At the r2SCAN+rVV10 level, CaCuCrTe3 in P21/m shows a magnetic transition temperature (MFA) of 311 K, a θCW of 287 K, an energy width of the spin-wave spectrum of 83 meV and a largest spin-wave velocity of 5.3 km s⁻¹.

At the HSE06+BSE level, PdPbF6 in #166 shows a lowest bright exciton energy of 2.893 eV.

At the r²SCAN level, Co3As in #63 shows a μ0M of 1.13 T and a spin polarization ratio at the Fermi level of -27 %.

According to r2SCAN+U shifted to the HSE06 gap, FeScF5 in #14 has a long-wavelength refractive index of 1.49, a high-frequency dielectric constant of 2.22, a RI at 589 nm of 1.50, an optical anisotropy Δn in the long-wavelength limit of 0.025, a birefringence at a wavelength of 589 nm of 0.027 and an Abbe value of 59.

According to r²SCAN, a zinc substitutional on gold (Zn_Au) in TaFe4Au in #216 (on 1 of 4 sublattice sites) has a DOS within ~0.4 eV of EF of 0.709 states/eV per atom, a spin polarization near the Fermi level of -34.19 %, a total spin moment ms of the cell of 34.23 μ_B and a largest atomic spin magnetic moment of 2.509 μ_B.

According to r2SCAN+rVV10, I41/amd TbPO4(110) on Cm ScAl3N4(010) [wurtzite (11-20)] has a separation work of 0.921 J/m², a shortest nearest-neighbour distance across the interface of 1.86 Å and an interface dipole potential step ΔV of -0.0373 eV.

According to GGA-PBEsol, BaBiO2I in #107 (remark: without LO-TO splitting) has a maximum zone-center phonon frequency (no LO-TO splitting) of 392 cm⁻¹.

According to r²SCAN, Ba3NaTa4Ir4 in #107 has a V/N of 27 Å3/atom.

According to r²SCAN, Ba6Ga2Bi in #71 has a Ba 5d projected DOS at the Fermi level (states/eV per Ba atom) of 0.31, a Ga 4s projected DOS at the Fermi level (states/eV per Ga atom) of 0.005, a Ga 4p projected DOS at the Fermi level (states/eV per Ga atom) of 0.57, a Bi 6s projected DOS at the Fermi level (states/eV per Bi atom) of 0.004 and a Bi 6p projected DOS at the Fermi level (states/eV per Bi atom) of 0.071.

According to HSE06 + SOC, mobile holes (h⁺) in pyrochlore La2Hf2O7 has a S (900 K, doping 1e+18 cm⁻³) of 778 uV/K, a S (900 K, doping 1e+19 cm⁻³) of 580 uV/K, a S (900 K, doping 1e+20 cm⁻³) of 384 uV/K and a S (900 K, doping 1e+21 cm⁻³) of 196 uV/K.

At the r²SCAN level, SrCa2Cu2Si2 in #166 shows a CIELAB lightness L* of 79, an a* (CIELAB colour) of -6, a CIELAB yellow-blue coordinate b* of 7 and a CIE 1976 a,b chroma of 9.

According to r2SCAN+U, Mn3Fe4V6O24 in #2 has a mass density of 3.80 g/cm3 and a ΔE vs. competing phases of -3 meV per atom.

At the r2SCAN with HSE06 band edges level, a nickel substitutional on platinum (Ni_Pt) in CaCl2-type PtO2 (remark: further charges may be stable) shows an unpaired-spin count for q = 0 of 0.00, an unpaired-spin count for q = -1 of 1 and an unpaired-spin count for q = -2 of 2.

At the r2SCAN shifted to the HSE06 gap level, Sr2CdPuO6 in #14 shows a long-wavelength refractive index of 2.07, a high-frequency dielectric constant of 4.29, a RI at 589 nm of 2.14, an optical anisotropy Δn in the long-wavelength limit of 0.026, a birefringence at a wavelength of 589 nm of 0.037 and an E_onset (direct absorption, α = 1/μm) of 2.77 eV.

According to GGA-PBEsol, ScIrCoGa in #216 has a C44 of 100.5 GPa, a ν_VRH of 0.301, an aggregate compressional wave velocity VP of 5.269 km s⁻¹, a vt (polycrystal) of 2.812 km s⁻¹ and an elastic Debye temperature θD of 389.0 K.

At the DFT-LDA level, TlNiInF6 in #149 shows a calculated band gap of 1.0 eV.

At the r2SCAN and r2SCAN+rVV10 level, ZrNI in #166 shows an ε(0) of 12.

At the r2SCAN+rVV10 level, Tl3Pr2TmTe6 in C2/m shows an electron density-of-states effective mass of 2.6 m₀, an effective density of states in the conduction band at 300 K of 1e+20 cm^-3, a CB1–CB2 separation of 0.18 eV, a mh* of 0.23 m₀, a density of states effective mass of holes of 0.22 m₀ and an effective density of states for holes at T = 300 K of 2.6e+18 cm^-3.

At the r²SCAN level, ZrFe5Ga7 in #44 shows a μ0M of 0.72 T and a spin polarization ratio at the Fermi level of -21 %.

According to r²SCAN, NbV2B in #63 has a heat of formation of -0.5 eV atom⁻¹.

At the r2SCAN+rVV10 level, C12H6N2O9Re2 in P-1 shows an energy above the hull (EAH) of 275 meV per atom, an atomization energy per atom of 5.61 eV atom⁻¹, a mass density of 2.90 g/cm3 and a ΔEf with SOC of -0.515 eV atom⁻¹.

According to r²SCAN, La2Rh2Al in #64 has a shear modulus of 16.9 GPa, an elastic modulus (E) of 47.4 GPa, a Poisson's coefficient ν of 0.40, a mass density of 7.58 g/cm3, an incompressibility K of 79.1 GPa and a Ranganathan–Ostoja-Starzewski anisotropy index of 2.1.

At the HSE06 + SOC level, conduction-band electrons in Sr2CaIn2As4 in #12 shows a maximum PF/τ at 300 K with a Seebeck coefficient of at least 100 μV/K in magnitude of 4.9 ×10¹⁰ W/(m K² s).

According to r²SCAN, MgAu5In2 in I4/mmm has an avg. Bader charge (Mg) of 1.65 e, an avg. Bader charge (Au) of -0.61 e and an avg. Bader charge (In) of 0.70 e.